DFT results

We ran r2SCAN+rVV10 with HSE06 band edges on a Se-on-Zn antisite in ordered Cd0.75Zn0.25Se (P-43m) (in the growth that favours it most) (remark: further charges may be stable) and found that its defect formation energy at mid-gap is 1.55 eV. We ran r2SCAN with HSE06 band edges on N incorporated on the O sublattice in ordered Mg0.8Zn0.2O (C2/m) (site 4i at 0.4 0 0.1, in the growth that favours it most) and found that its defect formation energy at mid-gap is 2.60 eV. We ran r2SCAN with HSE06 band edges on As incorporated on the P sublattice in Mg3Si6P8 (P4332) (site 8c at 0.35 0.35 0.35, in the growth that favours it most) and found that its defect formation energy at mid-gap is 0.05 eV. When interstitial Mg in ordered Mg0.125Zn0.875O (Cm) (in the growth that favours it most) is calculated with r2SCAN with HSE06 band edges (remark: further charges may be stable), the defect formation energy at mid-gap is 1.10 eV. When Cu incorporated on the Zn sublattice in hexagonal ZnTe (P63mc) (in the growth that favours it most) is calculated with r2SCAN+rVV10 with HSE06 band edges, the defect formation energy at mid-gap is -0.29 eV. When F incorporated on the O sublattice in CaH2P2O7 (C2/c) (site 8f at 0.09 0.24 0.6, in the growth that favours it most) is calculated with r2SCAN with HSE06 band edges, the defect formation energy at mid-gap is 1.33 eV. We ran r2SCAN with HSE06 band edges on Mo incorporated on the In sublattice in cubic In2O3 (site 24d at 0.28 0 0.25, in the growth that favours it most) (remark: further charges may be stable) and found that its defect formation energy at mid-gap is -2.72 eV. When Ni on Mg's site in MgCd2Te3 (Cc) (in the growth that favours it most) is calculated with r2SCAN+rVV10 with HSE06 band edges, the defect formation energy at mid-gap is 0.81 eV.